With DFT-r2SCAN, we obtain for monoclinic TaLaCa₂O₆ (Pc, #7) an electron polaron level below the CBM of 1.71 eV, an electron self-trapping energy of 0.62 eV and a Ta-centered electron polaron level depth of 1.71 eV.
Calculations on rhombohedral TiK₂TeO₆ (R3, #146) with DFT-r2SCAN yield an electron polaron level below the CBM of 1.13 eV, an electron self-trapping energy of 0.32 eV and an EST (electron localised on a metal or metalloid) of 0.32 eV.
With DFT-r2SCAN, we obtain for trigonal Na₂Ba₆Nb₂O₁₇P₂ (P3̄m1, #164) an electron polaron level below the CBM of 1.52 eV and an electron self-trapping energy of 0.44 eV.
Calculations on monoclinic Zr₂Lu₂O₇ (C2/m, #12) with DFT-r2SCAN yield an electron polaron level below the CBM of 1.33 eV, an electron self-trapping energy of 0.16 eV and a Zr-centered electron polaron level depth of 1.33 eV.